| compound | symmetry | theory | remark | result |
|---|---|---|---|---|
| orthorhombic Ca6GaGe2 | Immm, No. 71 | r2SCAN | - | magnetic moment 1.5 μB per formula unit |
| TiWSn4 | F222 | r2SCAN | - | total spin moment per formula unit 0.00 μB |
| MgAgAs-type ScAuSn | - | r²SCAN+rVV10 | - | magnetic moment 0.00 μB per formula unit |
| CrGa4 | Im-3m | r²SCAN+rVV10 | - | net moment 0.00 μB/formula unit |
| orthorhombic Na2CaWF8 | Pmmm, No. 47 | r²SCAN+U | - | total magnetic moment 2.00 μB per formula unit |
| rhombohedral Nb7Rh6 | R-3m, No. 166 | r2SCAN | - | net magnetic moment 0.00 μB per formula unit |
| orthorhombic FeNiB2 | Imma, No. 74 | PBEsol | another spin order may be lower | total magnetic moment per formula unit 0.74 μB |
| Sr2CuMnO5 | Pmmm | r²SCAN+U | - | total spin moment 0.00 μB/formula unit |
| vacancy-ordered double perovskite Cs2ZrBr6 | Fm-3m | rev-vdW-DF2 | - | magnetic moment per formula unit 0.00 μB |
| orthorhombic CuSnO2 | Pmm2, No. 25 | LDA | - | net magnetic moment 0.00 μB per formula unit |
| tetragonal FeZnTe2 | P-4m2, No. 115 | r2SCAN | - | net moment per formula unit 0.00 μB |
| tetragonal Cd2GeSe4 | I-42m, No. 121 | HSE06 | - | net magnetic moment 0.00 μB/formula unit |
| monoclinic KIn(OH)4 | C2, No. 5 | r2SCAN | - | total spin moment 0.00 μB/formula unit |
| cubic FeCo3Si8 | Pm-3m, No. 221 | r2SCAN | - | magnetic moment 0.00 μB/formula unit |
| 10H-SiC | P3m1, No. 156 | HSE06 | - | net moment 0.00 μB/formula unit |
| triclinic CaNi(TeO3)2 | P-1, No. 2 | r²SCAN+U | - | total magnetic moment per formula unit 0.00 μ_B |